Crystal; Symmetry; Method; Unit cell volume [Å³]; Number of formula units Z
O4 Si1 Ti1; Cmmm; WC; 110.2; 2